[MEAM (force field)] MnCo2Ni12 (space group C2/m, No. 12): unit cell volume (30 atoms) = 330.2 Å³
[PET-OMat-S (machine-learned potential)] MgHg2SSe2 (space group Cmc21, No. 36): unit cell volume = 673.4 Å³, number of atoms in the cell = 24
[optB86b-vdW] lacunar spinel AlV4S8 (space group F-43m, No. 216): volume of the conventional unit cell = 884.0 Å³, number of atoms in the cell = 52
[PET-OMat-S (machine-learned potential)] Ti2RuFeO6 (space group R3): cell volume V (hexagonal axes, 30 atoms) = 318.2 Å³, volume per atom = 10.61 Å³
[DFT-PBE] cubic Laves phase CaAl2: unit cell volume (24 atoms) = 517.2 Å³, volume per atom = 21.55 Å³
[DFT (LDA)] cubic perovskite KTO: volume of the unit cell (5 atoms) = 61.09 Å³
[DFT-PBEsol] Sb3S4 (space group P63/m, No. 176): unit cell volume (14 atoms) = 336.5 Å³, volume per atom = 24.04 Å³
[optPBE-vdW] In2S2Te (space group R3m, No. 160): unit cell volume (hexagonal axes) = 397.7 Å³, number of formula units Z = 3